Simulation summary

At the PBE level, Sb2O3 (space group C2/m) shows a cell volume V of 420.6 Å³, a number of formula units Z of 4 and a volume per atom of 21.03 Å³.

According to r2SCAN+rVV10, orthorhombic InS has a conventional cell volume of 189.3 Å³ and a number of formula units Z of 4.

According to GFN1-xTB (tight binding), zincblende SiGe (space group F-43m) has a volume of the conventional unit cell of 185.1 Å³ and a number of atoms in the cell of 8.

According to r2SCAN, tetragonal Ru3VGe2 (space group P4/nmm) has a conventional cell volume of 161.9 Å³ and a number of atoms in the cell of 12.